DFT (r2SCAN) predicts that RhIr<sub>2</sub> [Immm, #71] (remark: metallic, and in good metals electrons carry most of the heat) has an electronic contribution to the thermal conductivity at 300 K (Wiedemann–Franz law) of 110 W m-1 K-1, a B/G ratio of 1.62, a longitudinal sound velocity of 5.75 km s⁻¹, a shear sound velocity of 3.34 km s⁻¹, a v<sub>m</sub> of 3.71 km s⁻¹, a T<sub>Debye</sub> of 458 K and a glass limit of κ<sub>lat</sub> of 1.2 W m-1 K-1.